When the (0001) face of 4H-barium ruthenate (top layer Ru, then BaO₃ and, on the other side, top layer BaO₃, then Ru) is calculated with r2SCAN, the average surface formation energy is 1.23 J m⁻² and the mean tensile surface stress averaged over in-plane directions is -1.2 N/m.
We ran r²SCAN+rVV10 on the (102) face of tetragonal Ag₂AlGaSe₄ (I4̄) (top layer Se, then Ag₂GaAlSe₂) and found that its average surface formation energy is 0.55 J m⁻², its occupied surface-state level above the bulk VBM is 0.21 eV and its mean tensile surface stress averaged over in-plane directions is 0.4 N/m.
When the (100) surface of La2Co3NiP4 (P-4m2) (ending in LaCo2P2 over LaCoNiP2 and, on the other side, ending in LaCoNiP2 over LaCo2P2) is calculated with r2SCAN, the average surface formation energy is 1.29 J m⁻² and the mean tensile surface stress averaged over in-plane directions is 2.2 N/m.
We ran r2SCAN on the (111) face of cubic yttrium dialuminide (YAl₂) (Fd3̄m) (top layer half a plane of Y, then Al and, on the other side, top layer half a plane of Y, then 3 Al) and found that its average surface formation energy is 1.46 J m⁻² and its mean tensile surface stress averaged over in-plane directions is 1.7 N/m.
When the (101) face of tetragonal C₅NbZr₄ (I4/mmm) (top layer half a plane of Zr, then C, Zr, C, Zr, C and Zr and, on the other side, top layer half a plane of Zr, then C and Nb) is calculated with r2SCAN, the average surface formation energy is 3.40 J m⁻² and the mean tensile surface stress averaged over in-plane directions is 0.2 N/m.
We ran r2SCAN on the (111) face of cubic LaNiSb (F4̄3m) (top layer Sb, then Ni and, on the other side, top layer La, then Ni) and found that its average surface formation energy is 1.47 J m⁻² and its mean tensile surface stress averaged over in-plane directions is 1.5 N/m.
We ran r2SCAN on the (0001) face of hexagonal Al₃Cu₂IrY₃ (P6̄2m) (top layer Y₃Ir, then Cu₂Al₃ and, on the other side, top layer Cu₂Al₃, then Y₃Ir) and found that its average surface formation energy is 1.65 J m⁻² and its mean tensile surface stress averaged over in-plane directions is 0.1 N/m.
When the (101) face of tetragonal As₂CuIn₃Se₂ (P4̄m2) (top layer As, then In and As and, on the other side, top layer Cu, then Se) is calculated with r²SCAN+rVV10, the average surface formation energy is 0.81 J m⁻² and the mean tensile surface stress averaged over in-plane directions is 0.5 N/m.